First-principles data

[PBEsol] Sc3Se2S2 in C2/m, no. 12: resistivity at 300 K of a square wire 8 nm wide = 43.6 μΩ cm